First-principles data

r²SCAN run on Ca5Sn2 (Cccm), 119Sn Mössbauer spectrum finished: isomeric shift of Sn referred to CaSnO3 or SnO2 = 1.81 mm/s, quadrupole splitting ΔE_Q of Sn = 0.21 mm/s, EFG V_zz (Sn) = -2.40 ×10²¹ V/m², Sn quadrupolar asymmetry parameter η_Q = 0.44